Simulation summary

Formula & Space group & System & Functional & Remark & Result & observed \\
\hline
SrAgGa & P6$_3$/mmc & - & DFT-r2SCAN & - & colour CIELAB (L*) 84; colour CIELAB (a*) 2; colour CIELAB (b*) 2; colour CIELAB (C*) 2 & - \\
A15 Fe & Pm-3n & -1.2% biaxial strain in the (001) plane & DFT-r2SCAN & without LO-TO splitting & highest zone-center phonon 402 cm⁻¹ & - \\
tantala & Pbam & - & DFT-r2SCAN & - & electron mass (along b) 0.47 m_e; electron mass (along a) 0.63 m_e; electron mass (along c) 5.1 m_e & - \\
DyMn4Al8 & I4/mmm & - & DFT-r2SCAN & - & mean Bader basin volume (Dy) 16.7 Å³; mean Bader basin volume (Mn) 18.4 Å³; mean Bader basin volume (Al) 13.8 Å³ & - \\
BaGaF5 & P212121 & - & DFT-r2SCAN & - & mean Bader charge (Ba) 1.77 e; mean Bader charge (Ga) 2.19 e; mean Bader charge (F) -0.79 e & - \\
CdI2-type germanium diiodide & - & - & r2SCAN+rVV10 & - & gap slope with pressure -60.1 meV/GPa; computed gap slope with log volume 1.03 eV; computed least direct gap slope with log volume 2.42 eV; hydrostatic bulk modulus 17.2 GPa & - \\
La$_3$B$_2$N$_5$ & P2$_1$/c & - & DFT-r2SCAN & - & energy above hull 0.0 meV/atom; cohesive energy 6.39 eV/atom; density 6.16 g/cm³ & La3B2N5 (monoclinic): density = 6.162 g/cm³ (X-ray density) \\
Ag$_7$AuF$_{12}$ & Immm & - & DFT-r2SCAN & - & resistivity times mean free path along worst axis 224 ×10⁻¹⁶ Ω m²; spin polarisation of current 91 % & - \\
TaFePt$_2$ & I4/mmm & - & DFT-r2SCAN & - & magnetic moment 0.6 μB per atom & - \\
Mg(VO)$_4$(PO$_4$)$_4$ & P1 & - & r2SCAN+U & - & Curie temperature 0.92 K; mean field temperature 5.7 K; Curie Weiss temperature 5.6 K; magnon bandwidth 5.5 meV & - \\
RuNi$_2$Cu$_2$Al$_5$ & Amm2 & - & DFT-HSE06 & - & computed band gap 0.0 eV & - \\
CaCeEuYBi$_2$Au$_2$O$_{12}$ & P1 & - & DFT-r2SCAN & - & computed least direct gap 0.11 eV & - \\
MgIrZn$_2$ & I4/mmm & - & DFT-PBEsol & - & computed band gap 0.0 eV & - \\
Ti$_2$GaC MAX phase & - & As on the Ga site, 1 in 8 & DFT-PBEsol & - & lattice constant a 3.050 Å; lattice constant c 13.17 Å; mean distance from the doped site to its 12 nearest neighbours 2.906 Å; change in volume per atom -0.575 % & - \\
F-43m ZnTe(110) on C2/c Bi2Ti4O11(201) & - & - & r2SCAN+rVV10 with HSE06 band edges & - & valence offset (film less substrate) 1.91 eV; conduction offset (film less substrate) 0.386 eV & - \\
K$_3$Pt$_2$O$_4$ & Cmcm & - & DFT-r2SCAN & - & magnetisation 0.072 T & - \\